First-principles data

With r2SCAN meta-GGA, we obtain for KBO2 in R-3c a conventional cell volume (hexagonal axes, Z = 18) of 1020 Å³.